DFT results

Formula; Space group; System; Theory; Result
Ba4U3S10; I4/mmm; -; r2SCAN+rVV10; "average Bader charge of Ba 1.57 e; average Bader charge of U 2.06 e; average Bader charge of S -1.25 e"
CsAlF4; P-62m; neutral Cs vacancy, Cs-rich; DFT-r2SCAN; "unrelaxed E_form 7.73 eV; total magnetic moment change ΔM 1 Bohr magnetons"
Ho3Ni2Sn3; Cmcm; -; DFT-r2SCAN; B_0 93 GPa
CsYP2Se4S3; C2, #5; -; r2SCAN+rVV10 shifted to the HSE06 gap; "refractive index n (λ → ∞) 2.28; ion-clamped dielectric constant 5.21; index of refraction at 589 nm 2.43; optical anisotropy Δn in the long-wavelength limit 0.099; birefringence at a wavelength of 589 nm 0.158; threshold energy for direct absorption of 1 per micrometer 2.74 eV"
Hg2ZnTe3; I-4m2, #119; gap: HSE06, wavelength: 193, period: 100, width: 30, height: 150; r2SCAN with the gap of HSE06, with independent particles; "thin-film refractive index (n) at λ = 193 nm 1.96; thin-film extinction coefficient (k) at λ = 193 nm 2.06"
Ca2PtO4; Pbam; -; DFT-r2SCAN; "1D u_rms(Ca) at 298 K 0.077 Å; 1D u_rms(Pt) at 298 K 0.054 Å; 1D u_rms(O) at 298 K 0.075 Å"
Al2PSb; R3m; -; DFT-HSE06; calculated energy gap 1.0 eV
Ca4LaO(BO3)3; Cm; O vacancy, site 2a at 0.17 0 0.08; r2SCAN with HSE06 band edges; "double donor level (+1/+2) above E_v 2.89 eV; double donor level (+1/+2) below E_c 3.17 eV; donor level (0/+1) above E_v 4.58 eV; donor level (0/+1) below E_c 1.48 eV; acceptor level (-1/0) above E_v 5.39 eV; acceptor level (-1/0) below E_c 0.67 eV"
cubic SnTe(110) on a monoclinic ZrS3(001) substrate; -; -; r2SCAN+rVV10; "interface separation energy 0.30 J/m^2; minimum atom–atom distance between film and substrate 3.39 Å; interface dipole -0.34 eV"
V3Co3Ga2; R3m, #160; -; DFT-r2SCAN; "ω_p 1.14 eV; root-mean-square Fermi velocity 1.29 ×10⁵ m/s; product of resistivity and mean free path 53.0 ×10⁻¹⁶ Ω m²; min. plasma freq. 0.30 eV; ħω_p (max) 1.38 eV; resistivity scaling figure of merit ρλ for the best axis 36.4 ×10⁻¹⁶ Ω m²"
orthorhombic BaSiN2(010)/cubic SrTiO3(110) stack; -; -; r2SCAN+rVV10 with HSE06 band edges; "VBM of BaSiN2 relative to SrTiO3 2.63 eV; CBM of BaSiN2 relative to SrTiO3 3.44 eV"
PdGe3O8; Cmmm; -; DFT-HSE06; calculated energy gap 2.6 eV